First-principles data

Formula & Space group & Method & Result \\
\hline
Ca$_{10}$Sn$_{6}$F (calcium tin fluoride) & I$\bar{4}$2m, no. 121 & r²SCAN & electric field gradient V$_{zz}$ at F 0.81 ×10²¹ V/m²; asymmetry parameter of the electric field gradient at F 0.00 \\
Cu$_{2}$NiSbS$_{4}$ & I$\bar{4}$2m, no. 121 & r²SCAN & electric field gradient V$_{zz}$ at Cu -1.44 ×10²¹ V/m²; asymmetry parameter of the electric field gradient at Cu 0.26; unsigned quadrupole coupling constant (QCC) of Cu 7.67 MHz; highest nuclear quadrupole resonance frequency of copper 3.87 MHz; electric field gradient V$_{zz}$ at Ni -7.17 ×10²¹ V/m²; asymmetry parameter of the electric field gradient at Ni 0.16 \\
VNi9Si2 & P4/mmm & r²SCAN & electric field gradient V$_{zz}$ at V 2.13 ×10²¹ V/m²; asymmetry parameter of the electric field gradient at V 0.00; unsigned quadrupole coupling constant (QCC) of V 2.68 MHz; highest nuclear quadrupole resonance frequency of vanadium 0.575 MHz; electric field gradient V$_{zz}$ at Si 0.11 ×10²¹ V/m²; asymmetry parameter of the electric field gradient at Si 0.00 \\
Cs2KCdF5 & Immm & r²SCAN & electric field gradient V$_{zz}$ at Cs -13.2 ×10²¹ V/m²; asymmetry parameter of the electric field gradient at Cs 0.01; unsigned quadrupole coupling constant (QCC) of Cs 1.09 MHz; highest nuclear quadrupole resonance frequency of cesium 0.234 MHz; electric field gradient V$_{zz}$ at K 1.59 ×10²¹ V/m²; asymmetry parameter of the electric field gradient at K 0.76 \\
intermetallic Hf$_{3}$Co$_{8}$Pd & R3m, no. 160 & r²SCAN & electric field gradient V$_{zz}$ at Pd 0.29 ×10²¹ V/m²; asymmetry parameter of the electric field gradient at Pd 0.00; unsigned quadrupole coupling constant (QCC) of Pd 4.61 MHz; highest nuclear quadrupole resonance frequency of palladium 1.38 MHz \\
intermetallic Mo$_{2}$Co$_{3}$Ir$_{3}$ & P$\bar{6}$m2, no. 187 & r²SCAN & electric field gradient V$_{zz}$ at Co -1.92 ×10²¹ V/m²; asymmetry parameter of the electric field gradient at Co 0.64; unsigned quadrupole coupling constant (QCC) of Co 19.5 MHz; highest nuclear quadrupole resonance frequency of cobalt 4.00 MHz \\
RbAg$_{2}$IBr$_{6}$ & P1, no. 1 & r2SCAN+rVV10 & electric field gradient V$_{zz}$ at Rb -3.20 ×10²¹ V/m²; asymmetry parameter of the electric field gradient at Rb 0.67; unsigned quadrupole coupling constant (QCC) of Rb 10.3 MHz; highest nuclear quadrupole resonance frequency of rubidium 5.54 MHz; electric field gradient V$_{zz}$ at I -145 ×10²¹ V/m²; asymmetry parameter of the electric field gradient at I 0.11 \\
HfZnAl & P-6m2 & r²SCAN & electric field gradient V$_{zz}$ at Hf -29.8 ×10²¹ V/m²; asymmetry parameter of the electric field gradient at Hf 0.00; unsigned quadrupole coupling constant (QCC) of Hf 2427 MHz; highest nuclear quadrupole resonance frequency of hafnium 520 MHz; electric field gradient V$_{zz}$ at Zn 3.26 ×10²¹ V/m²; asymmetry parameter of the electric field gradient at Zn 0.00 \\
intermetallic SrCaLa$_{2}$Ru & P4/mmm, no. 123 & r²SCAN & electric field gradient V$_{zz}$ at Ru -11.4 ×10²¹ V/m²; asymmetry parameter of the electric field gradient at Ru 0.00; unsigned quadrupole coupling constant (QCC) of Ru 127 MHz; highest nuclear quadrupole resonance frequency of ruthenium 38.2 MHz \\
TaNb$_{3}$Ga$_{2}$B$_{2}$ (tantalum niobium gallium boride) & P3m1, no. 156 & r²SCAN & electric field gradient V$_{zz}$ at Ta 9.07 ×10²¹ V/m²; asymmetry parameter of the electric field gradient at Ta 0.00; unsigned quadrupole coupling constant (QCC) of Ta 695 MHz; highest nuclear quadrupole resonance frequency of tantalum 149 MHz \\
intermetallic ZrRu$_{3}$Al$_{2}$ & P4/mmm, no. 123 & r²SCAN & electric field gradient V$_{zz}$ at Zr -2.13 ×10²¹ V/m²; asymmetry parameter of the electric field gradient at Zr 0.00; unsigned quadrupole coupling constant (QCC) of Zr 9.08 MHz; highest nuclear quadrupole resonance frequency of zirconium 2.72 MHz; electric field gradient V$_{zz}$ at Al -0.56 ×10²¹ V/m²; asymmetry parameter of the electric field gradient at Al 0.00 \\
Sr$_{3}$Fe$_{2}$SnO$_{9}$ (strontium iron tin oxide) & P$\bar{3}$m1, no. 164 & r2SCAN+U & electric field gradient V$_{zz}$ at Fe 0.34 ×10²¹ V/m²; asymmetry parameter of the electric field gradient at Fe 0.00; electric field gradient V$_{zz}$ at Sn -0.94 ×10²¹ V/m²; asymmetry parameter of the electric field gradient at Sn 0.00 \\
BaSnRuO$_{6}$ (barium tin ruthenium oxide) & P$\bar{3}$1c, no. 163 & r²SCAN & electric field gradient V$_{zz}$ at Ba 6.21 ×10²¹ V/m²; asymmetry parameter of the electric field gradient at Ba 0.68; unsigned quadrupole coupling constant (QCC) of Ba 35.4 MHz; highest nuclear quadrupole resonance frequency of barium 19.0 MHz; electric field gradient V$_{zz}$ at Sn 10.4 ×10²¹ V/m²; asymmetry parameter of the electric field gradient at Sn 0.22 \\
Mg14SnSi & P-6m2 & r²SCAN & electric field gradient V$_{zz}$ at Sn 3.60 ×10²¹ V/m²; asymmetry parameter of the electric field gradient at Sn 0.00; electric field gradient V$_{zz}$ at Si 0.64 ×10²¹ V/m²; asymmetry parameter of the electric field gradient at Si 0.00 \\
AgSn$_{2}$SeS$_{3}$ & R$\bar{3}$m, no. 166 & r2SCAN+rVV10 & electric field gradient V$_{zz}$ at Ag 5.06 ×10²¹ V/m²; asymmetry parameter of the electric field gradient at Ag 0.00; electric field gradient V$_{zz}$ at Se -4.60 ×10²¹ V/m²; asymmetry parameter of the electric field gradient at Se 0.00; electric field gradient V$_{zz}$ at S 3.51 ×10²¹ V/m²; asymmetry parameter of the electric field gradient at S 0.96 \\
HfTiO$_{4}$ (hafnium titanium oxide) & P2/c, no. 13 & r²SCAN & electric field gradient V$_{zz}$ at Hf -17.0 ×10²¹ V/m²; asymmetry parameter of the electric field gradient at Hf 0.43; unsigned quadrupole coupling constant (QCC) of Hf 1384 MHz; highest nuclear quadrupole resonance frequency of hafnium 291 MHz; electric field gradient V$_{zz}$ at Ti -6.35 ×10²¹ V/m²; asymmetry parameter of the electric field gradient at Ti 0.26 \\